With MACE-MPA-0 (machine-learned potential), we obtain for Si5C3Sn2 in Cm a unit-cell volume (20 atoms) of 341.0 Å³ and a volume per atom of 17.05 Å³.

With r²SCAN, we obtain for cubic SrMg in Pm-3m a unit-cell volume of 73.96 Å³ and a number of formula units Z of 1.

With r²SCAN, we obtain for orthorhombic Rh2Ir3Pt3 in C222 a volume of the unit cell (16 atoms) of 231.3 Å³.

Calculations on α-SrCN2 in Pnma with HSE06 yield a unit-cell volume (Z = 4) of 268.3 Å³.

Calculations on Cd2BiSbO6 in R3 with TM yield a unit cell volume (hexagonal axes) of 411.0 Å³, a number of formula units Z of 3 and a volume per atom of 13.70 Å³.

Calculations on rhombohedral LiBiPb2O6 in R3 with vdW-DF-C09 yield a unit cell volume (hexagonal axes, Z = 3) of 425.9 Å³ and a volume per atom of 14.20 Å³.

Calculations on hexagonal Re2RuIr in P-6m2 with r²SCAN yield a volume of the unit cell of 56.80 Å³ and a number of atoms in the cell of 4.

With RPBE, we obtain for CsCl-type LaZn in Pm-3m a unit cell volume of 55.38 Å³ and a number of formula units Z of 1.

With LDA, we obtain for tetragonal YSc2AlN4 in P4/mmm a unit cell volume of 90.02 Å³ and a number of atoms in the cell of 8.

Calculations on monoclinic Ge9SnSi2 in Cm with GGA-PBEsol yield a cell volume of 558.0 Å³ and a number of atoms in the cell of 24.

With r²SCAN, we obtain for monoclinic WMo in C2/m a cell volume V of 189.4 Å³, a number of atoms in the cell of 12 and a volume per atom of 15.78 Å³.

Calculations on ZnTe in P3m1 with GGA-PBEsol yield a cell volume V (16 atoms) of 446.4 Å³.

With rVV10, we obtain for monoclinic HfPtSe2Te2 in Cm a volume of the unit cell of 318.7 Å³ and a number of atoms in the cell of 12.

With PET-MAD-S 1.6 (machine-learned potential), we obtain for orthorhombic TaWMo4P6 in Pmm2 a cell volume (12 atoms) of 176.0 Å³.

Calculations on cubic AgCu4Sn in F-43m with r²SCAN yield a unit cell volume of 340.6 Å³ and a number of formula units Z of 4.

Calculations on CuPt-ordered In2AsSb with PET-MAD-S 1.6 (machine-learned potential) yield a cell volume (hexagonal axes) of 379.1 Å³ and a number of atoms in the cell of 12.

Calculations on Cd3ZnTe4 in P-43m with GGA-PBEsol yield a cell volume of 260.3 Å³, a number of formula units Z of 1 and a volume per atom of 32.54 Å³.

With r2SCAN+rVV10, we obtain for monoclinic Tl3Nd2HoS6 in C2/m a conventional cell volume (Z = 2) of 645.1 Å³.

Calculations on CdPbSSe in R3m with GGA-PBEsol yield a cell volume (hexagonal axes) of 286.6 Å³ and a number of formula units Z of 3.

Calculations on monoclinic Zn3GaAlN4 in Cc with PET-OMAD-S+D3(BJ) (machine-learned potential) yield a volume of the conventional unit cell of 498.2 Å³ and a number of formula units Z of 4.

Calculations on Ni3ZnAlGe5 in Immm with GGA-PBEsol yield a volume of the unit cell of 584.8 Å³ and a number of formula units Z of 4.

With r²SCAN, we obtain for rhombohedral MnRu4 in R-3m a unit cell volume (hexagonal axes) of 202.5 Å³ and a number of formula units Z of 3.

Calculations on tetragonal BeSe in P4/nmm with rev-vdW-DF2 yield a unit cell volume (4 atoms) of 74.04 Å³.

With MACE-MPA-0 (machine-learned potential), we obtain for tetragonal Fe2Co2Ni in I4mm a cell volume V (10 atoms) of 115.8 Å³.

Calculations on orthorhombic La3Rh2CdGa2 in Amm2 with GGA-PBEsol yield a cell volume V of 370.6 Å³, a number of formula units Z of 2 and a volume per atom of 23.17 Å³.

Calculations on monoclinic LuLiSSe in C2/m with PET-OMat-S+D3(BJ) (machine-learned potential) yield a unit cell volume (Z = 4) of 348.0 Å³.

With GGA-PBEsol, we obtain for tetragonal SrPbRhO4 in I4mm a volume of the conventional unit cell of 189.7 Å³ and a number of atoms in the cell of 14.

Calculations on triclinic C6H12Se2 in P-1 with rVV10 yield a unit-cell volume of 411.7 Å³ and a number of formula units Z of 2.

With r²SCAN, we obtain for LiNbO3-type PbZnO3 in R3c a unit cell volume (hexagonal axes, 30 atoms) of 366.3 Å³ and a volume per atom of 12.21 Å³.

With r²SCAN, we obtain for rhombohedral KNa2Cu3Sb2 in R-3m a volume of the unit cell (hexagonal axes, Z = 3) of 574.8 Å³.

Calculations on orthorhombic La6Ag2In in Immm with r²SCAN yield a volume of the conventional unit cell (Z = 4) of 1171 Å³.

With MS-PBEl, we obtain for PdPtSe2 in Pmmm a conventional cell volume of 86.95 Å³, a number of atoms in the cell of 4 and a volume per atom of 21.74 Å³.